Q: What does DFT (PBE) give for orthorhombic Y2ScAl2In3N8 (Cmm2) (remark: doubtful: the cell and its end members may not have kept one structure)?
A: The energy relative to the composition-weighted average of Y2Sc3In3N8 and Y2Al3In3N8 in their Cmm2 forms is 146.0 meV/atom.